{"formula": "Sr2Ru4Ge2AsP", "sg": "Amm2", "case": "-1% biaxial strain in the (100) plane", "xc": "DFT-r2SCAN", "longest distance from Ge to its first shell of neighbours [Å]": 2.433, "strain normal to the (100) plane [%]": 0.410}